Calculated properties

Formula & Space group & Method & Remark & Net magnetic moment [μB/formula unit] \\
\hline
Pb3Sc5 & P6_3/mcm & DFT-r2SCAN & the magnetic order is undecided & 0.5 \\
Fe3Ta2Hf & P4/mmm & DFT (LDA) & - & 1.80 \\
CrZr6Si2 & P-62m & DFT-r2SCAN & - & 0.00 \\
Zr3TiBi2 & Immm & DFT-r2SCAN & - & 0.00 \\
UPH & P-6m2 & r2SCAN+rVV10 & the magnetic order is undecided & 2.00 \\
Co3AlRu3 & R3m & BEEF-vdW & not the ground state & 4.21 \\
Cu2Ni3Sb6 & P-3m1 & DFT-r2SCAN & - & 0.00 \\
GdRbS2 & P6_3/mmc & r2SCANh & another spin order may be lower & 7.0 \\
Sn4Rh3 & Pnma & DFT-r2SCAN & - & 0.00 \\
IrCd3O6 & R-3 & DFT-HSE06 & - & 0.00 \\
Al4GaNiMn2 & Pmmm & DFT (LDA) & another spin order may be lower & 5.02 \\
PbMn7 & Fm-3m & DFT-r2SCAN & another spin order may be lower & 28.08 \\
Ag2LiPO4 & Pmn2_1 & DFT-HSE06 & - & 0.00 \\
Sc11Nb3O24 & P1 & DFT-HSE06 & - & 0.00 \\
PbFe5 & P-3m1 & DFT-r2SCAN & another spin order may be lower & 13.45 \\
Pb2Ta2O7 & R-3m & DFT-r2SCAN & - & 0.00 \\
BiAuW2O8 & C2/m & r2SCAN+rVV10 & - & 0.00 \\
Zr2AsTe2 & P-3m1 & r2SCAN+rVV10 & - & 0.00 \\
Th3In & Pm-3n & DFT-PBE & - & 0.00 \\
FeCo4Ni4 & I4/mmm & DFT-r2SCAN & - & 12.77 \\
AmCuFr2Cl6 & Fm-3m & r2SCAN+rVV10 & - & 6.0 \\
InGe3N3 & C2/m & DFT-r2SCAN & - & 0.00 \\
Ti2CN & P4/mmm & DFT-PBEsol & - & 0.00 \\
CoYI4F & P-42c & r2SCAN+U & the magnetic order is undecided & 0.00 \\
Fe2TlCsCl6 & C2/c & r2SCAN+U+rVV10 & - & 0.00 \\
AlWSi & Fdd2 & DFT-r2SCAN & - & 0.00 \\
CoCaBaN2 & C2/m & WC & other calculations of this phase find no net moment & 1.12 \\
GaZn7CdLiSe8S2 & P2/m & r2SCAN+rVV10 & - & 0.00 \\
NaMnVF6 & P312 & DFT-HSE06 & another spin order may be lower & 7.00 \\
Pd3H2 & P-3m1 & DFT-PBEsol & - & 0.00 \\
TaMg2Li3O6 & Fddd & DFT-r2SCAN & - & 0.00 \\
Ni3Ba3As4 & P2/m & DFT-r2SCAN & - & 0.00 \\